DFT results

1. cubic Li-Lu-Ag compound Li$_2$LuAg (Fm$\bar{3}$m): r2SCAN largest atomic moment 0.16 μB, magnetisation 0.13 T, size of the spin polarisation at Fermi level 8 %, lead of parallel spins over the best other order 13.1 meV per magnetic atom